Ir10CoNi (space group I4/mmm) by PBEsol+DMFT → electronic heat capacity coefficient γ 50.57 mJ/(mol K²)
MgHfIr2 (space group Fm-3m) by DFT (PBEsol) → lowest optical phonon at the zone centre (negative if imaginary) 156.4 cm⁻¹, mean linear thermal expansion coefficient at 300 K 7.230 10⁻⁶/K, mean Grüneisen parameter at 300 K 1.816, heat capacity at constant pressure at 300 K 94.44 J/(mol K), entropy at 298.15 K 130.64 J/(mol K)
Pt3Cu2Au (space group P-3m1) by DFT (r2SCAN) → energy above hull 24 meV/atom, cohesive energy 4.82 eV/atom, states at Fermi level 0.43 per eV per atom, unenhanced Sommerfeld coefficient 6.12 mJ/(mol K²), density 17.3 g/cm³, formation energy with spin-orbit coupling -0.109 eV/atom
orthorhombic Ti3Sn by PBEsol+DMFT → electronic heat capacity coefficient γ 10.564 mJ/(mol K²)
MoSn2S3Se3 (space group R3) by PBEsol+DMFT → electronic heat capacity coefficient γ 6.543 mJ/(mol K²)
SrRhPtGa2 (space group P4/nmm) by DFT (r2SCAN) → energy above hull 0.0 meV/atom, cohesive energy 4.59 eV/atom, states at Fermi level 0.39 per eV per atom, unenhanced Sommerfeld coefficient 4.65 mJ/(mol K²), density 9.01 g/cm³, formation energy with spin-orbit coupling -0.858 eV/atom
TiIr (space group P4/mmm), -2.4% uniaxial strain along [001] by PBEsol+DMFT → electronic heat capacity coefficient γ 5.810 mJ/(mol K²)
Sn3TiS7Te (space group P3m1) by PBEsol+DMFT → electronic heat capacity coefficient γ 2.94 mJ/(mol K²)